{"formula": "tetragonal Zr2Ge", "sg": "I4/mcm, #140", "xc": "HSE06", "minimum optical phonon frequency ω_min at the Γ point (imaginary modes negative) [cm-1]": 128.4}
{"formula": "monoclinic Tl3Na2KBr6", "sg": "C2/m, #12", "xc": "r2SCAN+rVV10", "mean Bader atomic volume of potassium [Å3]": 20.8, "mean Bader atomic volume of sodium [Å3]": 10.0, "mean Bader atomic volume of thallium [Å3]": 32.7, "mean Bader atomic volume of bromine [Å3]": 41.3}
{"formula": "monoclinic Cd2PbCs2Te4", "sg": "C2/m, #12", "xc": "r2SCAN+rVV10", "DOS effective mass md* of the conduction band [m_e]": 0.87, "conduction-band effective DOS at 300 K [cm⁻³]": 2e+19, "gap to the next-higher conduction band [eV]": 0.32, "hole eff. mass [m_e]": 0.96, "valence band DOS mass [m_e]": 3.0, "effective density of states in the valence band at 300 K [cm⁻³]": 1.3e+20}
{"formula": "rock-salt KF(100) grown on cubic La2Hf2O7(110)", "xc": "r2SCAN+rVV10 with HSE06 band edges", "valence band offset of KF with respect to La2Hf2O7 [eV]": -2.13, "conduction band offset of KF with respect to La2Hf2O7 [eV]": 0.367}
{"formula": "monoclinic Sc6As3P2S", "sg": "C2/m, #12", "xc": "r2SCAN", "N(EF) [per eV per atom]": 0.17}
{"formula": "triclinic Co5Ba6O15", "sg": "P1, #1", "xc": "r2SCAN+U", "compression modulus [GPa]": 107}
{"formula": "monoclinic Yb2RaF8", "sg": "C2/m, #12", "xc": "r2SCAN", "remark": "One compound that might be among its lowest competing phases, Ra4Yb3F17 (structure by analogy, space group P1, with 48 atoms in its primitive cell), went uncalculated, so the energy above the hull may be too low", "energy above the convex hull [meV/atom]": 0.0}
{"formula": "tetragonal NiFeZrSi2", "sg": "I-4m2, #119", "xc": "r2SCAN", "remark": "metallic, and in good metals electrons carry most of the heat", "B/G": 1.69, "P-wave velocity VP [km/s]": 6.86, "speed of sound (transverse waves) [km/s]": 3.94, "Debye sound velocity vD [km/s]": 4.38, "T_Debye [K]": 545, "amorphous limit of the lattice thermal conductivity [W/mK]": 1.4}
{"formula": "Fr2CdTe2", "sg": "Ibam", "case": "In substituting for Cd, 1 in 6", "xc": "GAM", "remark": "doubtful: the moment doesn't fit the electron count, so bands are partly filled on this k-mesh", "theoretical largest energy gap near the Fermi level [eV]": 1.096, "theoretical energy of the lowest unoccupied state relative to the highest occupied state [eV]": 0.000}
{"formula": "a-As6Ga20Ge25Se49", "xc": "r2SCAN+rVV10", "remark": "a learned potential made the glass", "harmonic specific heat at 100 K [kJ/(kg K)]": 0.225, "harmonic specific heat at 150 K [kJ/(kg K)]": 0.272, "harmonic specific heat at 200 K [kJ/(kg K)]": 0.295, "harmonic specific heat at 250 K [kJ/(kg K)]": 0.307, "harmonic specific heat at 300 K [kJ/(kg K)]": 0.314, "harmonic specific heat at 400 K [kJ/(kg K)]": 0.321}
{"formula": "orthorhombic Co2LaCa", "sg": "Amm2, #38", "xc": "r2SCAN", "modulus of elasticity in shear [GPa]": 20.1, "Young modulus [GPa]": 51.1, "Poisson's ratio": 0.27, "density [g/cm3]": 5.25, "bulk modulus [GPa]": 35.3, "universal anisotropy index (5G_V/GR + KV/KR − 6)": 0.78}
{"formula": "monoclinic Ga3Cs5Se7", "sg": "C2/m, #12", "xc": "r2SCAN+rVV10", "formation energy [eV per atom]": -1.24}
{"formula": "monoclinic BiCoNb3", "sg": "P21/m, #11", "xc": "r2SCAN", "volume per atom [Å³ per atom]": 18.6}
{"formula": "rhombohedral Pt3Y8AsTe4", "sg": "R-3m, #166", "xc": "r2SCAN+rVV10", "N(EF) [per eV per atom]": 0.74}
{"formula": "monoclinic Ag3Mg9La", "sg": "C2/m, #12", "xc": "r2SCAN", "Vzz at the La nucleus [×10²¹ V/m²]": 4.74, "η of the EFG at La": 0.01, "La quadrupolar coupling constant CQ (absolute value) [MHz]": 23.6, "highest La NQR frequency [MHz]": 5.06}
{"formula": "trigonal IrPdBaO6", "sg": "P312, #149", "xc": "r2SCAN", "Vzz at the Ba nucleus [×10²¹ V/m²]": -14.1, "η of the EFG at Ba": 0.00, "Ba quadrupolar coupling constant CQ (absolute value) [MHz]": 80.5, "highest Ba NQR frequency [MHz]": 40.2, "Vzz at the O nucleus [×10²¹ V/m²]": -8.34, "η of the EFG at O": 0.81}